Simulation summary

Calculations on Ho2SeS2 [Immm] with perturbation theory (PBEsol) yield an electronic contribution to the dielectric constant as entered in AMSET of 6.7.
With perturbation theory (r2SCAN), we obtain for monoclinic InTiTaO6 [Pc, monoclinic] an electronic contribution to the dielectric constant as entered in AMSET of 5.0.